We ran r²SCAN on the (10-10) surface of Sc4AlN3 (space group P63/mmc) (remark: on (10−10), next to Al and Sc) and found that its adsorption energy ΔE$_{ads}$ of H$_{2}$ dissociated into neighboring fragments, calculated with r2SCAN is -0.93 eV.